First-principles data

With GGA-PBE, we obtain for InGaScAlO₆ (Cm) a cell volume V of 242.2 Å³ and a number of atoms in the cell of 20.